{"formula": "KAlSe2", "sg": "C2/c", "xc": "DFT-PBEsol", "average distance between Al and its 4 nearest neighbours [Å]": 2.403}